Computed values

lithium nickel copper germanide Li₂NiCu₃Ge₂ [P4/nmm, no. 129]
functional: r²SCAN
mass per unit volume: 7.02 g/cc
decomposition energy (negative if stable): 29 meV per atom
cohesive energy: 3.61 eV/atom
D(E_F): 0.28 per eV per atom